{"formula": "Ag1 Cu1 In10 S16", "sg": "#115", "xc": "r²SCAN", "K/G": 2.92, "longitudinal wave speed cL [km s⁻¹]": 4.74, "transverse elastic wave velocity vt [km s⁻¹]": 2.30, "average sound speed v_avg [km s⁻¹]": 2.58, "Debye temperature (ΘD) [K]": 272, "κph,min [W m⁻¹ K⁻¹]": 0.65}
{"formula": "Al2 Ga1 N3", "sg": "#9", "case": "silicon atom occupying a gallium lattice site", "xc": "HSE06", "donor level (+1/0) above Ev [eV]": 4.49, "donor level (+1/0) below Ec [eV]": 0.07}
{"formula": "a-Si–Al–O–N (25.3 at.% Si, 14.8 at.% Al, 34.1 at.% O and 25.8 at.% N)", "xc": "r²SCAN with HSE06's shift", "remark": "a learned potential made the glass", "calculated band gap energy by the Tauc method [eV]": 5.293, "refractive index (633 nm)": 1.789}
{"formula": "rubidium hypophosphite (RbH2PO2)", "sg": "#62", "case": "fluorine atom occupying an oxygen lattice site", "xc": "HSE06", "transition level (+1/−1) above Ev [eV]": 3.99, "transition level (+1/−1) below Ec [eV]": 2.79}
{"formula": "film of Re(0001) on Mo2B(101)", "xc": "r²SCAN+rVV10", "work of separation [J/m2]": 5.13, "work of adhesion (lesser of the work of separation and twice the metal surface energy) [J/m2]": 5.13, "equilibrium wetting angle θeq [deg]": 53, "interfacial distance [Å]": 1.82}
{"formula": "CoY metallic glass (atomic ratio Co:Y = 77:23)", "xc": "r²SCAN", "remark": "a learned potential made the glass", "density [g/cm3]": 7.203, "per-atom formation energy [eV/atom]": 0.012}
{"formula": "Mg2Zn3", "sg": "Fdd2", "xc": "r²SCAN", "number of electrons in occupied 3d states per Zn atom": 10, "barycentre of the filled part of the Zn 3d band referenced to the Fermi energy [eV]": -7.79}
{"formula": "La4MgIr", "sg": "F-43m", "xc": "r²SCAN", "V/N [A^3/atom]": 31.2}